DFT results

- monoclinic ordered AuPSe1.5S0.5 (space group Cm, monoclinic): r2SCAN+D3(BJ) (remark: doubtful: the cell and its end members may not have kept one structure) energy relative to the composition-weighted average of AuPS2 and AuPSe2 in their Pm forms 17.98 meV/atom